DFT results

We ran PBEsol on a neutral In vacancy in In4GaP5 (I-4) (30-atom cell) (remark: doubtful) and found that its net spin moment of the cell is 0.423 μB and its largest spin moment on one atom is 0.054 μB.
We ran r2SCAN+D3(BJ) on O substituting for F in HgGeF6 (R-3) (1 in 24) and found that its net spin moment of the cell is 1 μB and its largest spin moment on one atom is 0.845 μB.
When the point defect Mn_i^0 in MnHgO3 (R-3, no. 148) (30-atom supercell) is calculated with PBEsol (remark: doubtful: the moment doesn't fit the electron count, so bands are partly filled on this k-mesh), the net spin moment of the cell is 4.681 μB and the largest spin moment on one atom is 3.962 μB.
When the point defect V_Zn^0 (site 1 of 2) in ZnHgCdSe3 (P1, no. 1) (24-atom supercell) is calculated with HSE06 (remark: doubtful), the net spin moment of the cell is 0.500 μB and the largest spin moment on one atom is 0.170 μB.
When the point defect Nb_Hf in HfAg2Cs2Se4 (C222, no. 21) (substitution level 1/4) is calculated with TM, the net spin moment of the cell is 1 μB and the largest spin moment on one atom is 0.653 μB.
When the point defect P_O (site 3 of 4) in VTiO4 (P-1, no. 2) (substitution level 1/24) is calculated with PBEsol, the net spin moment of the cell is 5 μB and the largest spin moment on one atom is 0.732 μB.
When the point defect N_O in AcOH (R-3m, no. 166) (substitution level 1/8) is calculated with TM, the net spin moment of the cell is 1 μB.
We ran PBEsol on the point defect Pt_Ga in wolframite-type gallium orthotantalate (P2/c, no. 13) (25% Pt-doped) (remark: doubtful: the moment doesn't fit the electron count, so bands are partly filled on this k-mesh) and found that its net spin moment of the cell is 0.561 μB and its largest spin moment on one atom is 0.254 μB.
We ran rVV10 on the point defect V_S^0 (site 6 of 8) in TiZr2HfS8 (Cm, no. 8) (24-atom supercell) (remark: doubtful: the moment doesn't fit the electron count, so bands are partly filled on this k-mesh) and found that its net spin moment of the cell is 1.372 μB and its largest spin moment on one atom is 0.211 μB.
When Se substituting for Bi (site 2 of 2) in BaBiO3 (R3) (1 in 8) is calculated with PBEsol (remark: doubtful: two programs disagree under PBEsol), the net spin moment of the cell is 1 μB.
We ran r²SCAN on the point defect Pt_Cu in Ga2CuAuO4 (P-6m2, no. 187) (substitution level 1/4) and found that its net spin moment of the cell is 1 μB and its largest spin moment on one atom is 0.221 μB.
When the point defect V_Zn^0 (site 4 of 8) in Zn2STe (P3m1, no. 156) (48-atom supercell) is calculated with PBEsol (remark: doubtful), the net spin moment of the cell is 0.343 μB and the largest spin moment on one atom is 0.056 μB.